NASICON-type NaZr2(AsO4)3, evaluated at temperature T = 300 K; r²SCAN; median free path (heat carriers): 5.5 nm; median speed (heat carriers): 2.7 km/s; median lifetime (heat carriers): 2.5 ps
Nb1 Pd1 Ta1 [P4/mbm], 1/1 superlattice; SCAN; volume: 17.2 Å³ per atom